With DFT (r2SCAN), we obtain for ordered PdIn0.75Ga0.25 (No. 146) an Im ε_inter at ħω = 3 eV of 12 and an Im ε_inter at ħω = 5 eV of 6.3. Calculations on BaSrRhP (Amm2) with r²SCAN+rVV10 yield an Im ε_inter at ħω = 0.5 eV of 8.2, an Im ε_inter at ħω = 0.75 eV of 8.8, an Im ε_inter at ħω = 1 eV of 4.9, an Im ε_inter at ħω = 1.25 eV of 3.9, an Im ε_inter at ħω = 1.5 eV of 11 and an Im ε_inter at ħω = 2 eV of 22. With DFT (r2SCAN), we obtain for Zr2Pd (I4/mcm) an Im ε_inter at ħω = 0.5 eV of 112, an Im ε_inter at ħω = 0.75 eV of 78, an Im ε_inter at ħω = 1 eV of 61, an Im ε_inter at ħω = 1.25 eV of 43, an Im ε_inter at ħω = 1.5 eV of 31 and an Im ε_inter at ħω = 2 eV of 22. With DFT (r2SCAN), we obtain for PtY6Se3S2 (No. 12) an Im ε_inter at ħω = 3 eV of 2.7 and an Im ε_inter at ħω = 5 eV of 6.2. Calculations on PdSc6Ge2 (No. 189) with DFT (r2SCAN) yield an Im ε_inter at ħω = 3 eV of 11 and an Im ε_inter at ħω = 5 eV of 8.2. With DFT (r2SCAN), we obtain for In4K (No. 139) an Im ε_inter at ħω = 0.5 eV of 46, an Im ε_inter at ħω = 0.75 eV of 19, an Im ε_inter at ħω = 1 eV of 9.9, an Im ε_inter at ħω = 1.25 eV of 30, an Im ε_inter at ħω = 1.5 eV of 19 and an Im ε_inter at ħω = 2 eV of 25. With DFT (r2SCAN), we obtain for Ta2NiCaN4 (No. 63) an Im ε_inter at ħω = 0.5 eV of 43, an Im ε_inter at ħω = 0.75 eV of 15, an Im ε_inter at ħω = 1 eV of 6.9, an Im ε_inter at ħω = 1.25 eV of 4.8, an Im ε_inter at ħω = 1.5 eV of 3.7 and an Im ε_inter at ħω = 2 eV of 9.5. Calculations on Mo2GaC MAX phase (P63/mmc) with DFT (r2SCAN) yield an Im ε_inter at ħω = 3 eV of 20 and an Im ε_inter at ħω = 5 eV of 8.3.